Q: What does PBEsol give for Ta3V2Al6 (Cmmm, no. 65)?
A: The cell volume V (Z = 2) is 340.7 Å³.

Q: What does PET-OMat-S (machine-learned potential) give for In8AlGaP2As8 (Pm, no. 6)?
A: The volume of the unit cell is 555.8 Å³ and the number of formula units Z is 1.

Q: What does PBEsol give for Ba2ZrTaO6 (Fm-3m, no. 225)?
A: The unit cell volume (40 atoms) is 562.6 Å³ and the volume per atom is 14.06 Å³.

Task: estimate the r2SCAN result for NiPdSi (P-62m, no. 189).
Answer: unit cell volume (9 atoms) 112.0 Å³

Q: What does PBE+D4 give for SrZnAlSi2 (P3m1, no. 156)?
A: The cell volume is 109.4 Å³, the number of formula units Z is 1 and the volume per atom is 21.89 Å³.

Q: What does r2SCAN give for Cu2Hf2O5 (C2/m, no. 12)?
A: The unit cell volume (18 atoms) is 247.1 Å³.

Task: estimate the r2SCAN+D3(BJ) result for HfTaSnTe6 (P3m1, no. 156).
Answer: unit-cell volume (Z = 1) 271.7 Å³

Task: estimate the HSE06 result for Ta7Ni (Im-3m, no. 229).
Answer: volume of the conventional unit cell 273.4 Å³ and number of atoms in the cell 16

Task: estimate the r2SCAN result for NbCo5 (Cmmm, no. 65).
Answer: conventional cell volume 140.4 Å³ and number of formula units Z 2

Q: What does EAM (force field) give for Mo3WAu8 (Imm2, no. 44)?
A: The cell volume V is 418.1 Å³ and the number of formula units Z is 2.

Q: What does LDA give for SnS2 (Fd-3m, no. 227)?
A: The cell volume V is 1072 Å³ and the number of atoms in the cell is 48.

Task: estimate the r2SCAN result for TlAlF4 (P4/mmm, no. 123).
Answer: cell volume 83.94 Å³ and number of formula units Z 1